First-principles data

HgGa$_4$P$_4$Se (No. 160) was studied in r2SCAN (remark: signs depend on the cell's orientation), where its piezoelectric polarisation per unit strain, e$_{15}$ equals 0.37 C/m2, its piezoelectric polarisation per unit strain, e$_{22}$ equals 0.11 C/m2, its piezoelectric polarisation per unit strain, e$_{31}$ equals 0.06 C/m2 and its piezoelectric polarisation per unit strain, e$_{33}$ equals 0.07 C/m2.
Lithium on the strontium site in SrSiN$_2$ (No. 14) was studied in DD-RSH-CAM (remark: further charges may be stable), where its charge-state transition level (0/−) referenced to the VBM equals 0.74 eV and its charge-state transition level (0/−) under the CBM equals 4.10 eV.
orthorhombic K5ThF9 (Cmc21) was studied in r2SCAN, where its K 3p orbital occupancy per atom equals 6.0, its VBM-referenced center of mass of the occupied K 3p partial DOS equals -9.93 eV, its Th 6d orbital occupancy per atom equals 1.2, its VBM-referenced center of mass of the occupied Th 6d partial DOS equals -2.35 eV, its Th 5f orbital occupancy per atom equals 0.6 and its VBM-referenced center of mass of the occupied Th 5f partial DOS equals -1.60 eV.
ScMnRhPt (No. 216) was studied in r2SCAN, where its ε$_2$^inter(0.5 eV) equals 86, its ε$_2$^inter(0.75 eV) equals 61, its ε$_2$^inter(1 eV) equals 36, its ε$_2$^inter(1.25 eV) equals 23, its ε$_2$^inter(1.5 eV) equals 21 and its ε$_2$^inter(2 eV) equals 12.
Within HSE06, S vacancy in MoSeS (P-3m1) is found to have a charge-state transition level (0/−) referenced to the VBM of 0.89 eV and a charge-state transition level (0/−) under the CBM of 0.40 eV.
rhombohedral NiF$_3$ (No. 167) was studied in PET-OMat-S (machine-learned potential) (remark: doubtful: the cell's symmetry or starting geometry may have kept it from a lower structure), where its max. Γ phonon freq. (computed cell) equals 509.8 cm^-1.
The (110) surface of Ta2Ni3S8 (Pbam) (ending in Ni over S, S and Ta, from the bulk band edges) was studied in r2SCAN, where its VBM depth below vacuum equals 5.7 eV.
PtCu$_4$Si (No. 12) was studied in r2SCAN, where its elastic modulus c$_{11}$ equals 257 GPa, its elastic modulus c$_{12}$ equals 129 GPa, its elastic modulus c$_{13}$ equals 156 GPa, its elastic modulus c$_{22}$ equals 246 GPa, its elastic modulus c$_{23}$ equals 162 GPa and its elastic modulus c$_{33}$ equals 263 GPa.
La$_2$PdSi (No. 11) was studied in r2SCAN, where its Si 3p orbital occupancy per atom equals 3.0 and its centre of gravity of the occupied Si 3p states with respect to the Fermi energy equals -1.95 eV.
Zr$_2$Ru$_5$GeSi$_2$ (No. 127) was studied in r2SCAN, where its plasma energy equals 2.41 eV, its Fermi-surface rms average of v$_F$ equals 3.55 ×10⁵ m/s, its ρλ equals 33.7 ×10⁻¹⁶ Ω m², its smallest intraband plasma frequency equals 1.14 eV, its max. plasma freq. equals 3.85 eV and its ρ$_{0λ}$ along the best axis equals 14.7 ×10⁻¹⁶ Ω m².
Within PBEsol, CuPdP (No. 216) is found to have a DOS within ~0.2 eV of E$_F$ of 0.491 states/eV per atom, an avg. Fermi velocity v$_F$ of 7.804 10⁵ m/s, a modulus of rigidity (Hill average) of 45.46 GPa, an E$_{Hill}$ of 124.6 GPa, an elastic modulus C$_{11}$ of 215.3 GPa and an elastic modulus C$_{12}$ of 131.9 GPa.
Within MACE-MPA-0 (machine-learned potential), Co$_4$NiVS$_8$ (No. 160) (+1% biaxial strain in the (0001) plane) is found to have a total energy per atom referenced to zero strain of 1.681 meV per atom and a ⟨σ$_∥$⟩ (tension positive) of 1.784 GPa.
SrMg4Ag (Pmma) was studied in r2SCAN, where its maximum ρλ over the transport axes equals 28.1 ×10⁻¹⁶ Ω m².
Mo(110) on TaN-ended TaN(10−11) (tungsten carbide structure) was studied in r2SCAN+rVV10, where its W$_{sep}$ equals 4.46 J/m2, its work of adhesion W$_{ad}$ (at most 2γ_metal) equals 4.46 J/m2, its θ$_c$ equals 71 deg and its metal–substrate distance equals 2.02 Å.
Within r2SCAN, the (110) FeZn$_7$ surface (No. 225) is found to have an electron work function of 4.3 eV.
Within r2SCAN+rVV10, Na$_2$Pb$_2$InBr$_7$ (No. 44) is found to have an electron density-of-states effective mass of 1.0 m0, an electron effective density of states (Nc) at 300 K of 2.6e+19 cm⁻³, an energy offset of the second conduction band from the first of 0.11 eV, a hole effective mass of 0.34 m0, a hole DOS mass m$_{dh}$ of 0.82 m0 and a N$_v$ at 300 K of 1.9e+19 cm⁻³.
the (010) ScPd$_6$Ga$_2$ surface (No. 12) (4.5 Å film) was studied in r2SCAN, where its DOS within ~0.2 eV of E$_F$ equals 0.304 states/eV per atom.
Within PBEsol, sphalerite ZnSe (+3% uniaxial strain along [001], other dimensions held) is found to have a lowest zone-center optical phonon frequency (negative if imaginary) of 197.6 cm^-1.
TiNbFe$_2$ (No. 123) was studied in r2SCAN, where its ε$_2$^inter(3 eV) equals 22 and its ε$_2$^inter(5 eV) equals 11.
Ni$_7$Al (No. 139) (+1.5% biaxial strain in the (100) plane) was studied in PET-OMat-S (machine-learned potential), where its lowest zone-center optical phonon frequency (negative if imaginary) equals 136.8 cm^-1.
ZrTeS (P3m1) was studied in r2SCAN+rVV10, where its elastic modulus c$_{11}$ equals 101 GPa, its elastic modulus c$_{12}$ equals 23.7 GPa, its elastic modulus c$_{13}$ equals 9.4 GPa, its elastic modulus c$_{33}$ equals 35.4 GPa, its elastic modulus c$_{44}$ equals 10.3 GPa and its elastic modulus c$_{14}$ equals -3.1 GPa.
tetragonal CaSnN2 (I-42d) was studied in r2SCAN, where its lowest zone-center optical phonon frequency (negative if imaginary) equals 155.1 cm^-1.
Within r2SCAN+rVV10, MgGa$_2$Se$_4$ (No. 121) is found to have a Ga 4s orbital occupancy per atom of 1.0, a VBM-referenced center of mass of the occupied Ga 4s partial DOS of -7.00 eV, a Ga 4p orbital occupancy per atom of 1.7, a Se 4p orbital occupancy per atom of 4.7 and a VBM-referenced center of mass of the occupied Se 4p partial DOS of -2.21 eV.
Zr$_3$Pd$_5$ (No. 123) (+1.5% uniaxial strain along [110]) was studied in r2SCAN, where its length of lattice vector a equals 3.485 Å, its cell length c equals 11.67 Å, its theoretical density equals 9.441 g/cm^3, its mean NN distance equals 2.786 Å, its shortest bond length from Pd to its first coordination sphere equals 2.749 Å and its d$_{max}$ from Pd to its first coordination shell equals 2.975 Å.